Computed values

We ran GGA-PBEsol on BiTlLi<sub>2</sub>I<sub>4</sub>Br<sub>2</sub> [#1] and found that its hole mass (harmonic mean over directions) is 0.623 m_e, its shear modulus (Hill average) is 6.91 GPa, its Young's modulus (Hill average) is 17.50 GPa, its Poisson's ratio (Hill average) is 0.267 and its longitudinal speed of sound in a polycrystal is 2.081 km/s.

We ran M06-SX on MoWSiGe3 [Amm2] (1 + 1 superlattice) and found that its calculated band gap is 0.00 eV.

When the C 1s level in 6H-silicon carbide (reference: graphite, in space group 194) is calculated with r²SCAN, the binding energy from the valence band top is 281.58 eV, the binding energy shift is -2.82 eV, the initial state part of the shift is -2.68 eV and the screening part of the shift is -0.13 eV.

When Pb<sub>7</sub>Cl<sub>2</sub>F<sub>12</sub> [#174] is calculated with r²SCAN, the density is 8.03 g/cm³. Experiment gives it a density of 8.19 g/cm³ (single crystal, measured density).

When CaRa<sub>3</sub>F<sub>8</sub> [#139] is calculated with r2SCAN + spin-orbit coupling, the valence spin splitting is 0.00 meV, the valence spin splitting coefficient α is 0.00 eV Å, the conduction spin splitting is 0.00 meV and the conduction spin splitting coefficient α is 0.00 eV Å.

We ran r2SCAN+rVV10 with HSE06 band edges on a vacant vanadium site (Va<sub>V</sub>) in αII-vanadyl phosphate (at the chemical potential limit most favorable to the defect) (remark: further charges may be stable) and found that its formation energy with Fermi level at valence band top (charge -5) is 19.35 eV.

When Ba2NiGe3 [Fmmm] is calculated with r²SCAN (remark: metallic, and in good metals electrons carry most of the heat), the bulk over shear modulus is 1.57, the longitudinal sound speed is 4.11 km/s, the transverse sound speed is 2.41 km/s, the mean sound speed is 2.67 km/s, the Debye temperature is 268 K and the minimum lattice thermal conductivity is 0.56 W/(m K).

When HfBaTe<sub>3</sub> [#62] is calculated with r2SCAN+rVV10, the energy above hull is 0.0 meV/atom, the cohesive energy is 4.72 eV/atom, the density is 6.98 g/cm³ and the formation energy with spin-orbit coupling is -1.429 eV/atom.

When Ti<sub>4</sub>RhS<sub>8</sub> [#12] is calculated with r²SCAN, the bulk modulus is 77 GPa.

We ran HSE06 + spin-orbit coupling on hole transport in defect chalcopyrite zinc gallium telluride and found that its Seebeck coefficient at 300 K (doping 1e+18 per cm³) is 433 μV/K, its Seebeck coefficient at 300 K (doping 1e+19 per cm³) is 252 μV/K, its Seebeck coefficient at 300 K (doping 1e+20 per cm³) is 108 μV/K and its Seebeck coefficient at 300 K (doping 1e+21 per cm³) is 32 μV/K.

We ran r²SCAN on Au<sub>2</sub>LaGe<sub>2</sub> [#139] and found that its absorption of a small sphere in water (400 to 700 nm) is 14 μm²/μm³ and its absorption of a small sphere in water (700 to 1350 nm) is 6.3 μm²/μm³.

When Ge (111) [Fd-3m]/CrGeTe<sub>3</sub> (0001) [R-3] is calculated with r2SCAN+rVV10 with HSE06 band edges, the valence offset (film less substrate) is 0.422 eV.

We ran r²SCAN on LaRh3Sb [Cmcm] and found that its mean Bader basin volume (La) is 21.2 Å³, its mean Bader basin volume (Rh) is 18.8 Å³ and its mean Bader basin volume (Sb) is 18.4 Å³.

We ran r2SCAN with HSE06 band edges on a Cu-on-Ga antisite (Cu<sub>Ga</sub>) in chalcopyrite copper gallium sulfide [#122] (at the chemical potential limit most favorable to the defect) and found that its formation energy with Fermi level at valence band top (charge -2) is 2.43 eV.

We ran r2SCAN+rVV10 on Ag<sub>3</sub>As<sub>2</sub> [#12] and found that its density is 7.86 g/cm³, its energy above competing phases is 144 meV/atom, its cohesive energy is 2.98 eV/atom and its states at Fermi level is 0.21 per eV per atom.

When SnCeCl<sub>6</sub> [#163] is calculated with r2SCAN+rVV10, the energy above hull is 115 meV/atom, the cohesive energy is 3.82 eV/atom, the density is 3.38 g/cm³ and the formation energy with spin-orbit coupling is -1.860 eV/atom.